Computed values

Fe$_5$NbV$_4$ in P4/mmm, #123 was studied in PET-OMat-S (machine-learned potential), where its incompressibility equals 206 GPa.
Within PET-OMat-S (machine-learned potential), Al$_4$LaOs in Pmma, #51 is found to have an incompressibility of 89 GPa.
IrDyGe$_{2}$ in #71 was studied in DFT-r2SCAN, where its incompressibility equals 136 GPa.
C$_4$InNb$_6$ in Cmcm, #63 was studied in DFT-r2SCAN, where its incompressibility equals 223 GPa.
Within DFT-r2SCAN, Mn$_3$Ni$_2$O$_8$ in Pmn2$_1$, #31 is found to have an incompressibility of 177 GPa.
BPd$_2$ in Pnnm, #58 was studied in DFT-r2SCAN, where its incompressibility equals 186 GPa.
Fe$_2$GaV in Fm$\bar{3}$m, #225 was studied in DFT-PBEsol, where its incompressibility equals 248 GPa.
Within DFT-r2SCAN, CuPdSi$_2$Zr in I$\bar{4}$m2, #119 is found to have an incompressibility of 166 GPa.
Within r2SCAN+rVV10, CH$_5$B$_9$Br$_5$Cs in P4/nmm, #129 is found to have an incompressibility of 12 GPa.
Within DFT-r2SCAN, Mg4ZrN4 in P-1 is found to have an incompressibility of 113 GPa.
apatite-type FGdNaO$_{12}$P$_3$Sr$_3$ was studied in DFT-r2SCAN, where its incompressibility equals 82 GPa.
Cl$_2$MoO$_2$ in Fmm2, #42 was studied in r2SCAN+rVV10, where its incompressibility equals 25 GPa.
Within DFT-r2SCAN, Ca$_2$In$_6$Pt in P$\bar{3}$m1, #164 is found to have an incompressibility of 57 GPa.
Within DFT-PBEsol, InSb$_2$Zn$_2$ in I4/mmm, #139 is found to have an incompressibility of 40 GPa.
F$_{15}$H$_3$K$_3$NOTi$_2$ in P1, #1 was studied in DFT-r2SCAN, where its incompressibility equals 9 GPa.
Within DFT-r2SCAN, In$_2$Mg$_5$ in Ibam, #72 is found to have an incompressibility of 45 GPa.
Within PET-OMat-S (machine-learned potential), MgZn5Te6 in P3m1 is found to have an incompressibility of 40 GPa.
Within r2SCAN+rVV10, C$_{14}$H$_8$N$_6$Ni$_2$ in C2/c, #15 is found to have an incompressibility of 25 GPa.
Within DFT-r2SCAN, HfO$_2$ in P4$_2$/nmc, #137 (at 5 GPa) is found to have an incompressibility of 231 GPa. In the lab, HfO2 (PbCl2 type, Pnma) at ambient pressure shows a bulk modulus of 340 GPa.
Within DFT-r2SCAN, Al$_4$CoRu$_3$ in I4/mmm, #139 is found to have an incompressibility of 195 GPa.
AcKTe$_2$ in R$\bar{3}$m, #166 was studied in r2SCAN+rVV10, where its incompressibility equals 27 GPa.
Within r2SCAN+rVV10, ZnIn2Te4 in I-4 is found to have an incompressibility of 32 GPa.
Within DFT-r2SCAN, CrPt$_9$Zr$_2$ in P4/mmm, #123 is found to have an incompressibility of 235 GPa.
Within DFT-r2SCAN, COS$_2$Sc$_4$ in P2/m, #10 is found to have an incompressibility of 133 GPa.
AlNi$_6$Zr in P4/mmm, #123 was studied in MACE-MPA-0 (machine-learned potential), where its incompressibility equals 175 GPa.
Within DFT-PBEsol, Al$_5$Cu in C2/m, #12 is found to have an incompressibility of 95 GPa.
Within DFT-r2SCAN, AgPSe in Pnma, #62 is found to have an incompressibility of 53 GPa.
Within DFT-r2SCAN, B1 SeY is found to have an incompressibility of 85 GPa. In the lab, SeY (Fm-3m) shows a bulk modulus of 82 GPa.
Within r2SCAN+rVV10, PdTeY$_2$ in Cmcm, #63 is found to have an incompressibility of 73 GPa.
Ca$_3$In$_2$Zn$_2$ in Cmmm, #65 was studied in DFT-r2SCAN, where its incompressibility equals 39 GPa.
Within DFT-r2SCAN, GeLa$_2$Zn$_3$ in Pmm2, #25 is found to have an incompressibility of 66 GPa.
Within r2SCAN+rVV10, Pb$_7$Te$_8$Tl in Fm$\bar{3}$m, #225 is found to have an incompressibility of 44 GPa.